* Sc2Pd3Ga2 in C2/m, no. 12: DFT (r2SCAN) density of states at the Fermi level 0.50 per eV per atom
* CaLaBiTe in R3m, no. 160: HSE06 + spin-orbit coupling intrinsic Seebeck coefficient along the a axis at room temperature -98 uV/K, intrinsic Seebeck coefficient along the a axis at 600 K -92 uV/K, intrinsic Seebeck coefficient along the a axis at 900 K -87 uV/K, intrinsic c-axis thermopower at room temperature -167 uV/K, intrinsic c-axis thermopower at 600 K -125 uV/K, intrinsic c-axis thermopower at 900 K -108 uV/K
* In2GeSe in I-42d, no. 122, Sn at the In position, in the growth environment that most promotes this defect: r²SCAN+rVV10 with HSE06 band edges defect formation energy with EF halfway between the VBM and CBM 0.37 eV
* KAsTeO6 in P312, no. 149: r²SCAN+rVV10, Reuss's bound at 300 K bulk modulus (Reuss bound) at room temperature calculated with r²SCAN 48.0 GPa
* CaMnIn4Se8 in R3m, no. 160: r²SCAN+rVV10 ratio of bulk to shear moduli (K/G) 5.23, longitudinal sound velocity vL 3.70 km s⁻¹, transverse acoustic velocity 1.44 km s⁻¹, average sound speed v_avg 1.63 km s⁻¹, characteristic Debye temperature Θ 163 K, κL,min 0.41 W/m-K
* AgPdTe in P4/nmm, no. 129: DFT (r2SCAN) spectral extent of optical hyperbolicity 0.00 eV, mean imaginary part of the interband dielectric function from 800 to 2500 nm 16
* Sb6O7(SO4)2 in Ccc2, no. 37: DFT (r2SCAN) second-order elastic constant C11 61.5 GPa, second-order elastic constant C12 33.5 GPa, second-order elastic constant C13 25.7 GPa, second-order elastic constant C22 63.4 GPa, second-order elastic constant C23 26.3 GPa, second-order elastic constant C33 76.8 GPa
* BeO in F-43m: DFT (r2SCAN) shear modulus G 166 GPa, tensile modulus 399 GPa [experimental value: BeO (P63mc): shear modulus 165 GPa (293 K, polycrystal average from single-crystal data), Young's modulus 345 GPa (ceramic, 99.5% pure)]
* CdB12H12 in Cc: hybrid DFT (HSE06) calculated Eg^dir 4.76 eV, calculated SOC-corrected band gap 4.62 eV
* cubic Sc2O3 (100)/tetragonal HfGeO4 (001) interface: r²SCAN+rVV10 with HSE06 band edges valence band offset of the film with respect to the substrate 0.456 eV, conduction band offset of the film with respect to the substrate -0.102 eV
* Ba2InSbO6 in Fm-3m, no. 225, temperature: 300 K: DFT (r2SCAN) 50% thermal conductivity accumulation frequency at 100 nm grain size 109 cm⁻¹, 90% thermal conductivity accumulation frequency at 100 nm grain size 321 cm⁻¹
* MgPb2S2Se in I4mm: DFT (r2SCAN) hole eff. mass (directional harmonic avg.) 0.314 m₀